We ran r2SCAN on Pd9BiSb2 in No. 123 and found that its unit cell volume is 199.4 Å³ and its number of formula units Z is 1. We ran r2SCAN on 2H-LiTaS2 and found that its unit cell volume (8 atoms) is 125.4 Å³. We ran SCAN on α-Sr3(PO4)2 and found that its unit cell volume (hexagonal axes, Z = 3) is 492.2 Å³. When K2PtCl6-type K2SiH6 is calculated with r2SCAN+rVV10, the unit cell volume is 454.3 Å³ and the number of atoms in the cell is 36. When W7Te2S12 in No. 8 is calculated with vdW-DF3-opt2, the unit cell volume (Z = 2) is 805.1 Å³. We ran r2SCAN on LuThPt2 in No. 225 and found that its unit cell volume (16 atoms) is 353.9 Å³ and its volume per atom is 22.12 Å³. When KLaNb2O6 in No. 121 is calculated with PBEsol, the unit cell volume is 255.9 Å³, the number of formula units Z is 2 and the volume per atom is 12.79 Å³. We ran PBE+U on K2NiF4 in No. 139 and found that its unit cell volume (14 atoms) is 217.9 Å³. We ran r2SCAN on NiAgBi2 in No. 164 and found that its unit cell volume is 90.28 Å³, its number of formula units Z is 1 and its volume per atom is 22.57 Å³. We ran PBEsol on CaZnOSe in No. 186 and found that its unit cell volume (8 atoms) is 146.6 Å³. We ran r2SCAN on Si in No. 136 and found that its unit cell volume (12 atoms) is 275.4 Å³. We ran r2SCAN+rVV10 on Y8C3N in No. 166 and found that its unit cell volume (hexagonal axes) is 804.2 Å³, its number of formula units Z is 3 and its volume per atom is 22.34 Å³. We ran PBEsol on W3P in I-42m and found that its unit cell volume is 460.9 Å³ and its number of formula units Z is 8. When Co2Mn in No. 140 is calculated with PBEsol, the unit cell volume is 130.5 Å³, the number of formula units Z is 4 and the volume per atom is 10.88 Å³. We ran PBEsol on Cd4MgSeTe4 in No. 119 and found that its unit cell volume (20 atoms) is 654.5 Å³. When MgVO3 in No. 63 is calculated with r2SCAN, the unit cell volume (Z = 4) is 277.2 Å³. We ran r2SCAN on Sc7Ge2Te2 in No. 44 and found that its unit cell volume is 494.5 Å³ and its number of atoms in the cell is 22. When Y2Se3S in P1 is calculated with HSE06, the unit cell volume is 153.2 Å³ and the number of atoms in the cell is 6. We ran optPBE-vdW on BaGd2O3 in No. 12 and found that its unit cell volume is 201.3 Å³, its number of formula units Z is 2 and its volume per atom is 16.77 Å³. When ZrMoZn6 in No. 123 is calculated with HSE06, the unit cell volume (8 atoms) is 126.8 Å³. We ran HSE06 on PdPtSi2 in No. 26 and found that its unit cell volume (8 atoms) is 118.2 Å³. We ran r2SCAN on BaRhAs in P213 and found that its unit cell volume is 299.3 Å³ and its number of formula units Z is 4. We ran r2SCAN on CdGaSbTe in No. 31 and found that its unit cell volume (8 atoms) is 254.6 Å³. We ran rVV10 on Ti3O5(OH)2 in No. 12 and found that its unit cell volume is 566.4 Å³ and its number of atoms in the cell is 48. When CuMo3Te4 in No. 2 is calculated with r2SCAN+rVV10, the unit cell volume is 369.1 Å³ and the number of atoms in the cell is 16. When InTiSnCl6 in C2 is calculated with r2SCAN+U+rVV10, the unit cell volume is 507.6 Å³ and the number of formula units Z is 2. When Ga3AlNAs3 in No. 8 is calculated with PET-OMAD-S (machine-learned potential), the unit cell volume is 309.3 Å³ and the number of atoms in the cell is 16. We ran PBEsol on Li2BaTe2 in I4/mmm and found that its unit cell volume is 275.1 Å³ and its number of atoms in the cell is 10. We ran MACE-MPA-0 (machine-learned potential) on RbScSnBr6 in No. 149 and found that its unit cell volume (Z = 1) is 374.8 Å³. We ran r2SCAN+SOC on BaAg2GaSn in Imm2 and found that its unit cell volume is 251.1 Å³ and its number of atoms in the cell is 10. We ran PET-OMat-S (machine-learned potential) on GaAl2B2As5 in No. 160 and found that its unit cell volume (hexagonal axes, Z = 3) is 591.7 Å³. When Nb5WMo4 in P4/mmm is calculated with PBEsol, the unit cell volume (10 atoms) is 163.4 Å³.